DFT results

Within r²SCAN, Ir2Ti2Sc (Cmcm) is found to have an electrons per atom (filled shells, Sc 3d) of 1.9, a band centre from the Fermi level (filled shells, Sc 3d) of -2.75 eV, an electrons per atom (filled shells, Ti 3d) of 2.9, a band centre from the Fermi level (filled shells, Ti 3d) of -2.29 eV, an electrons per atom (filled shells, Ir 5d) of 8.0 and a band centre from the Fermi level (filled shells, Ir 5d) of -3.63 eV.
Within r²SCAN, Nd2MoO10Se2 (P-1) is found to have an electrons per atom (filled shells, O 2p) of 4.8 and a band centre from the valence band top (filled shells, O 2p) of -2.63 eV.
Within r²SCAN, CuScSnSe3 (P21/m) is found to have an electrons per atom (filled shells, Se 4p) of 4.7 and a band centre from the valence band top (filled shells, Se 4p) of -3.13 eV.
Within r2SCAN+rVV10, C3H3IO2 (Cmce) is found to have an electrons per atom (filled shells, I 5p) of 4.9 and a band centre from the valence band top (filled shells, I 5p) of -1.50 eV.
Within r²SCAN, NbTi5C4 (C2/m) is found to have an electrons per atom (filled shells, Ti 3d) of 2.8, a band centre from the Fermi level (filled shells, Ti 3d) of -2.40 eV, an electrons per atom (filled shells, Nb 4d) of 4.0, an electrons per atom (filled shells, C 2p) of 3.4 and a band centre from the Fermi level (filled shells, C 2p) of -3.71 eV.
PtAu2Zn3 (P4/mmm) was studied in r²SCAN, where its electrons per atom (filled shells, Pt 5d) equals 9.3, its band centre from the Fermi level (filled shells, Pt 5d) equals -3.66 eV, its electrons per atom (filled shells, Au 5d) equals 9.8, its band centre from the Fermi level (filled shells, Au 5d) equals -5.23 eV, its electrons per atom (filled shells, Zn 3d) equals 10 and its band centre from the Fermi level (filled shells, Zn 3d) equals -7.86 eV.
Within r²SCAN, V3CrS6 (P-1) is found to have an electrons per atom (filled shells, Cr 3d) of 4.8, a band centre from the Fermi level (filled shells, Cr 3d) of -2.90 eV, an electrons per atom (filled shells, V 3d) of 3.7, a band centre from the Fermi level (filled shells, V 3d) of -2.27 eV, an electrons per atom (filled shells, S 3p) of 4.6 and a band centre from the Fermi level (filled shells, S 3p) of -3.70 eV.
Within r²SCAN, Sr4Pt9Al24 (P-1) is found to have an electrons per atom (filled shells, Pt 5d) of 9.0, a band centre from the Fermi level (filled shells, Pt 5d) of -4.32 eV, an electrons per atom (filled shells, Al 3p) of 2.2 and a band centre from the Fermi level (filled shells, Al 3p) of -3.44 eV.
Within r²SCAN, YCu2Zn5 (Immm) is found to have an electrons per atom (filled shells, Y 4d) of 2.6, a band centre from the Fermi level (filled shells, Y 4d) of -2.06 eV, an electrons per atom (filled shells, Cu 3d) of 9.8, a band centre from the Fermi level (filled shells, Cu 3d) of -3.39 eV, an electrons per atom (filled shells, Zn 3d) of 10 and a band centre from the Fermi level (filled shells, Zn 3d) of -7.46 eV.
Within r2SCAN+rVV10, PaMnTlSe4 (P21/m) is found to have an electrons per atom (filled shells, Tl 6s) of 1.9, a band centre from the valence band top (filled shells, Tl 6s) of -4.93 eV, an electrons per atom (filled shells, Tl 6p) of 0.9, an electrons per atom (filled shells, Mn 3d) of 5.3, a band centre from the valence band top (filled shells, Mn 3d) of -3.14 eV and an electrons per atom (filled shells, Pa 6d) of 2.7.
Within r²SCAN, Rb2Rh(IO3)6 (R-3) is found to have an electrons per atom (filled shells, Rb 4p) of 6.0, a band centre from the valence band top (filled shells, Rb 4p) of -8.55 eV, an electrons per atom (filled shells, Rh 4d) of 6.9, a band centre from the valence band top (filled shells, Rh 4d) of -3.06 eV, an electrons per atom (filled shells, I 5p) of 2.2 and a band centre from the valence band top (filled shells, I 5p) of -5.41 eV.
Within r²SCAN, BiSc4Sb2 (I-42d) is found to have an electrons per atom (filled shells, Sc 3d) of 1.9, a band centre from the Fermi level (filled shells, Sc 3d) of -2.05 eV, an electrons per atom (filled shells, Bi 6s) of 1.7, a band centre from the Fermi level (filled shells, Bi 6s) of -11.66 eV, an electrons per atom (filled shells, Bi 6p) of 4.0 and a band centre from the Fermi level (filled shells, Bi 6p) of -3.13 eV.